Crystal; Symmetry; Theory; Result
KGeON; Pca21; r2SCAN; "pressure coefficient of the band gap dE_g/dP 77.5 meV/GPa; calculated hydrostatic deformation potential of the gap (dE_g/dlnV) -6.31 eV; calculated volume deformation potential of the minimum direct band gap -6.28 eV; bulk modulus B 81.5 GPa"
monoclinic Ba2Bi2O2Se3; C2/m, No. 12; r2SCAN+rVV10; "pressure coefficient of the band gap dE_g/dP -31.7 meV/GPa; calculated hydrostatic deformation potential of the gap (dE_g/dlnV) 1.34 eV; calculated volume deformation potential of the minimum direct band gap 0.29 eV; bulk modulus B 42.3 GPa"
triclinic Ba2Zn7F18; P-1, No. 2; r2SCAN; "pressure coefficient of the band gap dE_g/dP 36.4 meV/GPa; calculated hydrostatic deformation potential of the gap (dE_g/dlnV) -2.86 eV; calculated volume deformation potential of the minimum direct band gap -2.68 eV; bulk modulus B 78.6 GPa"
tetragonal Rb3MnH5; I4/mcm, No. 140; r2SCAN; "pressure coefficient of the band gap dE_g/dP -132 meV/GPa; calculated hydrostatic deformation potential of the gap (dE_g/dlnV) 1.91 eV; calculated volume deformation potential of the minimum direct band gap 1.91 eV; d ln M/d ln V 0.06; bulk modulus B 14.5 GPa"
triclinic C18H18Cu3N18Na2O6; P-1, No. 2; r2SCAN+rVV10; "pressure coefficient of the band gap dE_g/dP -19.6 meV/GPa; calculated hydrostatic deformation potential of the gap (dE_g/dlnV) 0.26 eV; calculated volume deformation potential of the minimum direct band gap 0.51 eV; d ln M/d ln V 0.03; bulk modulus B 13.3 GPa"
monoclinic Y2SiS5; P2_1/c, No. 14; r2SCAN; "pressure coefficient of the band gap dE_g/dP -29.5 meV/GPa; calculated hydrostatic deformation potential of the gap (dE_g/dlnV) 2.03 eV; bulk modulus B 68.8 GPa"
orthorhombic SrLaAgTeSe2; Cmcm, No. 63; r2SCAN+rVV10; "pressure coefficient of the band gap dE_g/dP 10.9 meV/GPa; calculated hydrostatic deformation potential of the gap (dE_g/dlnV) -0.40 eV; calculated volume deformation potential of the minimum direct band gap -0.67 eV; bulk modulus B 36.9 GPa"
CuTi2O5; C2/c; r2SCAN; "pressure coefficient of the band gap dE_g/dP -17.9 meV/GPa; calculated hydrostatic deformation potential of the gap (dE_g/dlnV) 3.04 eV; calculated volume deformation potential of the minimum direct band gap 2.81 eV; d ln M/d ln V 0.09; bulk modulus B 170 GPa"